According to SevenNet-l3i5 (machine-learned potential), CdZnSn₂O₆ in R3 has a unit cell volume (hexagonal axes) of 381.9 Å³ and a number of formula units Z of 3. According to rigid-ion Morse (force field), SrTiO₃ in Amm2 (remark: doubtful) has a unit cell volume of 120.7 Å³ and a number of atoms in the cell of 10. According to r2SCAN+rVV10, KBaRh3PtBi4 in P1 has a unit cell volume of 493.6 Å³, a number of atoms in the cell of 20 and a volume per atom of 24.68 Å³. According to DFT-r2SCAN, TaSe₂ in Pa3̄ has a unit cell volume of 258.3 Å³ and a number of atoms in the cell of 12.